* C18H17F3N2 (space group P-1): r2SCAN+rVV10 electron effective mass at 11° from [011] 32 m₀
* CaNaAs (space group Pnma): r2SCAN electron effective mass along the b axis 0.21 m₀, electron effective mass along [001] 0.25 m₀, electron effective mass along [100] 0.35 m₀